HSE06, with r2SCAN's spin-orbit correction predicts that Sr2Ga2O5 (Ima2) (wavelength: 248, thickness: 2000, diameter: 80, bias: 5, gap: HSE06, bands: semilocal) has a calculated photodiode E_g of 3.46 eV.
HSE06, with r2SCAN's spin-orbit correction predicts that Mo2Te3Se (P3m1) has a calculated photodiode E_g of 0.97 eV.